compound & space group & theory & result \\
\hline
cubic Fr2KMoF6 & Fm-3m & r2SCAN+U & Curie Weiss temperature -1.1 K \\
orthorhombic FeRhPt & Cmcm & r2SCAN & elastic constant (C44) 112 GPa; elastic constant (C55) 140 GPa; elastic constant (C66) 107 GPa \\